Computed values

r2SCAN meta-GGA run on Ni4Rh3 (space group I4/mmm, No. 139) finished: bare intraband plasma frequency ħω_p = 6.55 eV, minimum unscreened plasma energy over polarizations = 5.38 eV, plasmonic quality factor −ε1/ε2 at 633 nm = 0.78, percentage of solar radiation absorbed by an opaque slab = 24 %, luminous transmittance of a 10 nm thick film = 16 %, energy width ΔE of the hyperbolic window = 0.00 eV
r2SCAN meta-GGA run on Ba2Pd3Sn4Bi (space group P-4m2, No. 115) finished: bare intraband plasma frequency ħω_p = 3.54 eV, minimum unscreened plasma energy over polarizations = 2.32 eV, lowest-energy plasmon = 11.36 eV, plasmonic quality factor −ε1/ε2 at 633 nm = 0.26, percentage of solar radiation absorbed by an opaque slab = 42 %, luminous transmittance of a 10 nm thick film = 33 %